LaY3Hf4O14 (R-3m), -1.5% biaxial strain in the (0001) plane | PET-MAD-S 1.6+D3(BJ) (machine-learned potential) | volume 12.9 Å³ per atom
Sc6Fe2Si (Immm) | r²SCAN | volume 19.7 Å³ per atom
Si4C (I41/amd) | MACE-MPA-0 (machine-learned potential) (remark: doubtful: it relaxed to a cell whose proportions differ from the given one's by over 8%) | volume 15.4 Å³ per atom
Hf6Fe5Co (Immm) | r²SCAN | volume 15.4 Å³ per atom